[r²SCAN+U+rVV10] VO(SO4)·6H2O [P-1]: local magnetic moment on V = 0.73 μ_B
[r²SCAN] Y2Cr2Co15 [R-3m]: local magnetic moment on Y = -0.25 μ_B, local magnetic moment on Cr = -0.38 μ_B
[r²SCAN] Sc2FeZn [P4/mmm]: local magnetic moment on Sc = -0.32 μ_B, local magnetic moment on Fe = 2.50 μ_B, local magnetic moment on Zn = -0.04 μ_B
[r²SCAN] CoPt3 [Cmmm]: local magnetic moment on Co = 2.27 μ_B [experiment: CoPt3 (Cu3Au type, Pm-3m): ordered moment = 1.64 μB (for Co, atomically ordered)]
[r²SCAN+U] Sr2CoFeO6 [I4/mmm]: local magnetic moment on Co = 2.50 μ_B, local magnetic moment on Fe = 3.28 μ_B
[r²SCAN] NiPt2Cu5 [Pbam]: local magnetic moment on Ni = 0.65 μ_B, local magnetic moment on Pt = 0.06 μ_B
[r²SCAN+U] Sr2CoNpO6 [P2_1/c]: local magnetic moment on Co = 2.57 μ_B, local magnetic moment on Np = 1.13 μ_B
[r²SCAN] Cr4PuSe8 [R-3m]: local magnetic moment on Pu = 4.58 μ_B
[r²SCAN+U] LiInNpCl6 [P-31c]: local magnetic moment on Np = 2.89 μ_B
[r²SCAN] Ti2CuGa [P4/mmm]: local magnetic moment on Ti = 0.71 μ_B, local magnetic moment on Cu = 0.05 μ_B
[r²SCAN] TiMnPd14 [P4/mmm]: local magnetic moment on Ti = -0.14 μ_B, local magnetic moment on Mn = 4.16 μ_B
[r²SCAN+U+rVV10] Tl3TiBr6 [P2_1/c]: local magnetic moment on Ti = 0.89 μ_B
[r²SCAN] Fe2Pt [Fd-3m]: local magnetic moment on Fe = 2.90 μ_B, local magnetic moment on Pt = 0.38 μ_B
[r²SCAN+rVV10] K2NpSbSe4 [P2/m]: local magnetic moment on Np = 3.74 μ_B
[r²SCAN] CrFe2GaC [P4/mmm]: local magnetic moment on Cr = 0.64 μ_B, local magnetic moment on C = -0.04 μ_B
[r²SCAN] Ni2Pt4Cu3 [C2/m]: local magnetic moment on Ni = 0.98 μ_B
[r²SCAN+rVV10] Pu4C2Br5 [C2/m]: local magnetic moment on C = -0.10 μ_B
[r²SCAN+rVV10] UPoO [P4/nmm]: local magnetic moment on U = 1.77 μ_B, local magnetic moment on Po = -0.09 μ_B, local magnetic moment on O = -0.05 μ_B
[r²SCAN] RbAgRhF6 [P312]: local magnetic moment on Ag = 0.09 μ_B, local magnetic moment on Rh = 0.52 μ_B, local magnetic moment on F = 0.04 μ_B
[r²SCAN] MoMnPt6 [P4/mmm]: local magnetic moment on Mo = 0.73 μ_B, local magnetic moment on Mn = 4.22 μ_B
[r²SCAN+U] Ta3Mo(PO4)6 [R3]: local magnetic moment on Mo = 1.77 μ_B
[r²SCAN+rVV10] K3AcNp2Te6 [C2/m]: local magnetic moment on Np = 3.87 μ_B
[r²SCAN] Mn3C2 [R-3c]: local magnetic moment on Mn = 2.22 μ_B, local magnetic moment on C = -0.25 μ_B
[r²SCAN+U] Li2MnP2O7 [P2_1/c]: local magnetic moment on Mn = 4.27 μ_B